rhombohedral Cu2FS in R-3m, rhombohedral was studied in r2SCAN meta-GGA, where its Im ε_inter at ħω = 3 eV equals 2.2 and its Im ε_inter at ħω = 5 eV equals 3.2.